DFT results

r2SCAN gives PdPtCuAl (No. 216) a Fermi-level DOS projected onto Pd 4d orbitals (per eV per Pd atom) of 0.31, a Fermi-level DOS projected onto Pt 5d orbitals (per eV per Pt atom) of 0.32, a Fermi-level DOS projected onto Cu 3d orbitals (per eV per Cu atom) of 0.11 and a Fermi-level DOS projected onto Al 3p orbitals (per eV per Al atom) of 0.39.
r2SCAN gives NiPdPt$_2$ (No. 123) an electron occupation of the 3d subshell per nickel atom of 8.7, a Ni 3d-band center vs. E$_F$ (occupied states) of -2.34 eV, an electron occupation of the 4d subshell per palladium atom of 9.3, a Pd 4d-band center vs. E$_F$ (occupied states) of -2.70 eV, an electron occupation of the 5d subshell per platinum atom of 9.0 and a Pt 5d-band center vs. E$_F$ (occupied states) of -3.40 eV.
r2SCAN predicts that Ca$_2$PdGa$_{10}$ (No. 139) has an unscreened Drude ħω_p of 5.24 eV, a smallest principal value of unscreened ħω_p of 3.29 eV, a lowest-energy plasmon of 13.80 eV, a fraction of incident sunlight absorbed by an opaque specimen of 36 %, a daylight transmittance of a 10 nm film of 15 % and an energy width ΔE of the hyperbolic window of 0.00 eV.
PBEsol predicts that the (010) surface of Ru3Co2Ni2 (Cm) (5.1 Å film) has a vacuum work function of 4.6 eV.
r2SCAN predicts that Y$_5$CoRh$_4$ (No. 123) has a principal EFG component V$_{zz}$ at the Co site of 1.59 ×10²¹ V/m², a η$_Q$(Co) of 0.00, a Co quadrupolar coupling magnitude of 16.2 MHz and a highest nuclear quadrupole resonance frequency of cobalt of 3.46 MHz.
r2SCAN gives Mo$_3$Zn$_2$N (No. 213) a total magnetic moment per atom of 0.0 Bohr magnetons per atom.
r²SCAN+rVV10 with HSE06 band edges gives the Li$_\text{Cd}$ defect in ordered Mg$_{0.4}$Cd$_{0.2}$Zn$_{0.4}$Te (No. 119) (remark: further charges may be stable) a number of unpaired electrons in the 0 charge state of 1 and a number of unpaired electrons in the -1 charge state of 0.00.
r2SCAN gives Cs$_2$Mo$_3$O$_9$(SeO$_3$) (No. 173) an average self-force constant of Cs of 27 N/m, an average self-force constant of Mo of 739 N/m, an average self-force constant of Se of 530 N/m and an average self-force constant of O of 249 N/m.
r²SCAN+rVV10 and r²SCAN predicts that InAl$_2$Sb$_3$ (No. 9) has a Fröhlich polaron coupling constant for holes of 0.152, a polaron binding energy E$_p$ (holes) of 4.4 meV, a polaronic hole mass of 0.37 m0 and a mean LO phonon frequency ω$_{LO}$ of 29 meV.
r2SCAN predicts that Li2SrCu2As2 (R-3m) has an average Bader charge of Li of 0.86 e, an average Bader charge of Sr of 1.42 e, an average Bader charge of Cu of -0.14 e and an average Bader charge of As of -1.43 e.
r²SCAN with HSE06 band edges gives the F$_\text{S}$ defect in HP2-silicon(IV) sulfide (atomic position 4e: 0.41, 0.14, 0.58) an E$_{ZPL}$ (electron capture, initial charge +1) of 1.98 eV and a classical barrier height E$_b$ for radiationless electron capture at defect charge +1 of 0.02 eV.
r2SCAN gives Ti$_{12}$CuSn$_3$ (No. 47) a principal EFG component V$_{zz}$ at the Cu site of 0.80 ×10²¹ V/m², a η$_Q$(Cu) of 0.11, a Cu quadrupolar coupling magnitude of 4.23 MHz and a highest nuclear quadrupole resonance frequency of copper of 2.12 MHz.
r2SCAN predicts that Sc$_5$TiRh$_6$ (No. 65) has an unscreened Drude ħω_p of 4.22 eV, a smallest principal value of unscreened ħω_p of 4.00 eV, a lowest-energy plasmon of 10.96 eV, a LSPR quality factor −ε′/ε″ (λ = 633 nm) of 0.29, a fraction of incident sunlight absorbed by an opaque specimen of 44 % and a daylight transmittance of a 10 nm film of 39 %.
r2SCAN predicts that La(H2PO2)3 (P-1) has a splitting of the top two valence bands of 0.22 eV.
HSE06 gives Sr$_2$AgSb (No. 166) (remark: doubtful: the gap is so narrow that the bands may be inverted) an orientationally averaged effective hole mass (harmonic average) of 0.077 m0.
r2SCAN predicts that Mo4PdSi5 (P4/mmm) has a volume of 14 A^3/atom.
HSE06 gives PdCuAsO (No. 129) a highest Cu on-site moment magnitude within atom-centered spheres of 0.70 Bohr magnetons.
r2SCAN gives HfPdPt$_6$ (No. 123) a dip position in the reflection spectrum of 630 nm and a reflectance R(λ$_{dip}$) of 54 %.
r2SCAN predicts that CrRh$_5$Pt$_2$ (No. 139) has a total magnetic moment per atom of 0.1 Bohr magnetons per atom.
LDA predicts that La$_8$Al$_2$Ge (No. 12) has an electronic DOS in a window of about ±0.4 eV centered on the Fermi energy of 1.081 states/eV per atom.
HSE06 gives SrTb$_2$O$_4$ (No. 62) an a-axis lattice thermal conductivity at 300 K (BTE, HSE06) of 2.29 W/m·K, a BTE-calculated LTC along the b axis at 300 K using HSE06 of 5.85 W/m·K, a HSE06 κ$_{ph}$(300 K) along the crystallographic c axis from the Peierls–Boltzmann equation of 2.18 W/m·K, a HSE06 BTE mean free path Λ$_{50}$ at 50% thermal conductivity accumulation at 300 K of 18.1 nm, a directionally averaged lattice thermal conductivity κ$_L$ of the isotopically pure crystal at 300 K from the HSE06 phonon BTE of 3.45 W/m·K and a four-phonon scattering fraction for heat-carrying phonons at 300 K (BTE, HSE06) of 13.4 %.
HSE06 predicts that AgNiPtO$_4$ (No. 74) has a calculated lowest direct bandgap of 0.54 eV.
HSE06 predicts that Mn$_2$AlO$_4$ (No. 62) has a calculated lowest direct bandgap of 1.87 eV.
r2SCAN predicts that a random alloy of V0.25Hf0.75B2 (P6/mmm) has a ΔE$_{mix}$ of 54.8 meV atom⁻¹, an alloy interaction parameter of 0.877 eV per shared site, a density of 9.89 g cm⁻³ and an excess volume over the linear Vegard interpolation between end members of 1.0 %.